Calculated properties

According to HISS, AuAg4Zn4 in No. 139 has a unit-cell volume of 291.2 Å³ and a number of atoms in the cell of 18.